DFT results

Mn₂Ir (Cmcm, #63) was studied in DFT-r2SCAN, where its incompressibility equals 157 GPa. Within DFT-r2SCAN, Si–Al–Sc–Ti–O–N glass (16.4 at.% Si, 13 at.% Al, 6.1 at.% Sc, 2.7 at.% Ti, 51.9 at.% O and 9.9 at.% N) (remark: a learned potential made the glass) is found to have a ΔE_form of -2.777 eV atom⁻¹.